According to DFT-r2SCAN, Cu<sub>2</sub>Nd<sub>2</sub>Ba<sub>4</sub>O<sub>9</sub> (P-4n2) has a density of 6.63 g/cm³.

At the r²SCAN+rVV10 level, ordered In<sub>0.5</sub>Al<sub>0.5</sub>TeI (Pc) shows a density of 4.82 g/cm³, a formation energy with respect to competing phases of 12 meV per atom and an energy of cohesion of 2.96 eV/atom.

According to r²SCAN+rVV10, a-Ga<sub>13</sub>Ge<sub>25</sub>Se<sub>62</sub> (remark: a learned potential made the glass) has a density of 4.48 g/cm³.

At the r²SCAN+rVV10 level, Se<sub>2</sub>S<sub>6</sub> (Fddd) shows a density of 2.77 g/cm³, a formation energy with respect to competing phases of 22 meV per atom and an energy of cohesion of 2.96 eV/atom. Experimentally, Se2S6 (phase not stated) has a density of 2.44 g/cm³.